triclinic Mg$_4$FeO$_5$ (space group P$\bar{1}$, #2) | DFT (r2SCAN) | maximum magnon velocity 13 km/s